monoclinic EuPtTiTe$_{5}$ (P2$_{1}$/m)
functional: r²SCAN
remark: the magnetic order is undecided
largest atomic moment: 6.81 μB
magnetisation: 0.35 T
size of the spin polarisation at Fermi level: 57 %
lead of parallel spins over the best other order: 0.0 meV per magnetic atom

orthorhombic indium titanate (Pnma), at 300 K
functional: r²SCAN
frequency below which heat is carried (50%): 60 cm-1
frequency below which heat is carried (90%): 196 cm-1

trigonal RbPbGaF$_{6}$ (P312)
functional: r2SCAN + SOC
valence spin splitting: 8 meV
conduction spin splitting: 0.00 meV

hexagonal ErNiP (P6$_{3}$/mmc)
functional: r²SCAN
bulk modulus: 138 GPa

triclinic MnSnF$_{4}$ (P-1)
functional: r2SCAN+U
mean Bader charge (Mn): 1.66 e
mean Bader charge (Sn): 1.62 e
mean Bader charge (F): -0.82 e

monoclinic Ba$_{3}$S$_{4}$I$_{2}$ (C2/c)
functional: r2SCAN+rVV10
remark: without LO-TO splitting
top optical phonon: 491 cm-1

orthorhombic K$_{2}$TeCl$_{5}$ (Cmcm)
functional: r2SCAN+rVV10
energy of formation: -1.45 eV/atom

orthorhombic FeCo$_{2}$B (Pnma)
functional: r²SCAN
field gradient Vzz (B): 0.37 ×10²¹ V/m²
field gradient's asymmetry (B): 0.34
quadrupole coupling size (B): 0.364 MHz
highest NQR line (B): 0.185 MHz

monoclinic Y$_{3}$CoBi (P2$_{1}$/m)
functional: r2SCAN+rVV10
shear modulus: 31.7 GPa
Young's modulus: 81.7 GPa
Poisson ratio: 0.29
density: 6.86 g/cm³
hydrostatic bulk modulus: 63.6 GPa
universal anisotropy index: 0.48

monoclinic Sc$_{6}$N$_{5}$ (C2/m), (10-1) facet
functional: DFT-LDA
surface energy: 1.53 J/m2

triclinic C$_{16}$H$_{11}$NOS$_{2}$ (P-1)
functional: r2SCAN+rVV10
mean Bader basin volume (C): 10.6 Å³
mean Bader basin volume (H): 6.5 Å³
mean Bader basin volume (O): 17.5 Å³
mean Bader basin volume (N): 16.0 Å³
mean Bader basin volume (S): 24.5 Å³

rhombohedral PdRhSe$_{3}$ (R-3)
functional: r²SCAN
energy of formation: -0.39 eV/atom

orthorhombic Ac$_{2}$GaN$_{3}$ (Cmc2$_{1}$)
functional: r2SCAN+rVV10
bulk modulus: 109 GPa

RhF3 (R-3c), O on F's site
functional: r2SCAN with HSE06 band edges
unpaired electrons (charge 0): 1

orthorhombic CrIr (Cmmm)
functional: r²SCAN
reflectance (450 nm): 64 %
reflectance (550 nm): 57 %
reflectance (633 nm): 57 %
reflectance (650 nm): 57 %

tetragonal Ca$_{2}$Au$_{5}$Si$_{2}$ (P4/mmm)
functional: r²SCAN
states at the Fermi level per eV per atom of its element (Ca 3d): 0.26
states at the Fermi level per eV per atom of its element (Au 5d): 0.076
states at the Fermi level per eV per atom of its element (Si 3p): 0.25

Cs2PuO2Br4 (P21/c)
functional: r2SCAN+rVV10
effective density of valence states at 300 K: 3.3e+20 per cm³
distance to the next valence band of its spin: 0.00 eV
distance to the valence top of the other spin: 0.14 eV

B1 gallium nitride, +2% uniaxial strain along [001]
functional: r²SCAN
density: 7.321 g/cm³
mean distance to the nearest neighbour: 2.099 Å
shortest distance from N to its first shell of neighbours: 2.099 Å
longest distance from N to its first shell of neighbours: 2.155 Å
mean transverse strain: -0.613 %
lab value: unstrained GaN (wurtzite, P63mc): density 6.15 g/cm³ (300 K)

monoclinic ScPuCl$_{6}$ (C2/m)
functional: r2SCAN+rVV10
energy above hull: 70 meV/atom
cohesive energy: 4.42 eV/atom
density: 3.82 g/cm³
formation energy with spin-orbit coupling: -2.430 eV/atom

MnIn6Cl8 (R-3)
functional: r2SCAN+U+rVV10
nearest neighbours (Mn–Cl): 2.52 Å
nearest neighbours (In–Cl): 2.82 Å

a-Al$_{2}$O$_{3}$ with a PtSi$_{3}$ metal gate
functional: r²SCAN
remark: a learned potential made the glass
work function of the parted electrode: 4.736 eV
unrelaxed work of separation: 1.827 J/m²

monoclinic Ba$_{2}$Sr$_{3}$As$_{4}$ (P2$_{1}$/c)
functional: r2SCAN+rVV10
bulk over shear modulus: 1.62
longitudinal sound speed: 3.88 km/s
transverse sound speed: 2.26 km/s
mean sound speed: 2.51 km/s
Debye temperature: 237 K
minimum lattice thermal conductivity: 0.47 W/(m K)

tetragonal Mg$_{6}$ZnSn (P4/mmm)
functional: r²SCAN
shear modulus: 24.1 GPa
Young's modulus: 61.8 GPa
Poisson ratio: 0.28
density: 3.26 g/cm³
hydrostatic bulk modulus: 46.7 GPa
universal anisotropy index: 0.04

cubic AgGaCr$_{4}$S$_{8}$ (F-43m)
functional: r²SCAN
bulk modulus: 91 GPa